Calculated properties

AgCl₂Rb (space group Cmcm) by DFT-r2SCAN -> mean electron mass 0.44 m_e